orthorhombic Bi4BrNbO8 (Pbcn), point defect V_O, Wyckoff position 8d at (0.09, 0.43, 0.81), chemical potential limit that minimizes the defect formation energy by r2SCAN with HSE06 band edges (remark: further charges may be stable; By its imaginary polar vibration the perfect crystal would distort at 0 K, and these numbers are for the undistorted form) -> midgap formation energy -1.13 eV
InBr3 (R-3), Dy on In's site, in the growth that favours it most by r2SCAN+rVV10 with HSE06 band edges -> midgap formation energy 0.11 eV
Sc2W3O12 (Pbcn), Nd on Sc's site, in the growth that favours it most by r2SCAN with HSE06 band edges -> midgap formation energy 0.74 eV
chalcopyrite CuGaTe2 (I-42d), Te vacancy, in the growth that favours it most by r2SCAN+rVV10 with HSE06 band edges (remark: further charges may be stable) -> midgap formation energy 2.38 eV